Compound; Functional; Volume per atom [Å³ per atom]
B19 MoPt; r²SCAN; 15.2